First-principles data

With r2SCAN+D3(BJ), we obtain for PbZr$_2$GeS$_6$Se$_2$ [Cm, no. 8] (4.5 GPa) a maximum first-shell bond length around germanium of 2.479 Å and a (V − V$_0$)/V$_0$ of -11.15 %. With DFT-r2SCAN, we obtain for CdCu$_2$GeS$_2$Te$_2$ [Ama2, no. 40] (biaxially strained by +0.8% in the (100) plane) a maximum first-shell bond length around germanium of 2.607 Å and a (100) out-of-plane strain of -0.640 %.